- Sc2PaMoO8 (Cmmm): DFT-r2SCAN hole eff. mass (c direction) 5.4 m₀, hole effective mass along b 5.5 m₀
- prilocaine (P-1): r²SCAN+rVV10 hole mass along an axis tilted 16° from [110] 3.8 m₀, hole mass along an axis tilted 7° from [1−10] 7.0 m₀
- lead cerium protactinium oxide (PbCePa2O8) (I-4m2): DFT-r2SCAN hole effective mass in the ab plane 0.81 m₀, hole eff. mass (c direction) 6.9 m₀
- C16H8I2N2O2 (P21/c): r²SCAN+rVV10 hole effective mass along b 2.6 m₀, hole mass along an axis tilted 9° from [10−1] 17 m₀
- calcium tin iodide (Ca3SnI8) (R-3m): r²SCAN+rVV10 hole effective mass in the ab plane 1.4 m₀
- potassium calcium neptunium oxide (K3Ca2NpO6) (C2/m): DFT-r2SCAN hole mass along an axis tilted 17° from [10−1] 18 m₀, hole mass along an axis tilted 13° from [101] 24 m₀
- C12H12ErNaO12 (C2221): r²SCAN+rVV10 hole eff. mass (c direction) 1.0 m₀
- PuTlTeO6 (C2/m): DFT-r2SCAN hole effective mass at 22° from the c* axis 1.6 m₀, hole effective mass along b 5.5 m₀
- manganese tin sulfide (Mn2SnS6) (C2/m): r²SCAN+rVV10 hole mass along an axis tilted 3° from [10−1] 0.53 m₀, hole mass along an axis tilted 24° from [101] 2.7 m₀, hole effective mass along b 2.8 m₀
- potassium hexabromostannate (P4/mnc): r²SCAN+rVV10 hole effective mass in the ab plane 2.8 m₀, hole eff. mass (c direction) 1.1 m₀
- C13H19NO7 (P21): r²SCAN+rVV10 hole effective mass along b 2.7 m₀, hole effective mass along the a axis 35 m₀
- C16H14CaN2O4 (C2/c): r²SCAN+rVV10 effective hole mass along a direction tilted 6° from the c axis 1.4 m₀, effective mass of holes at 6° to the bc-plane normal 1.6 m₀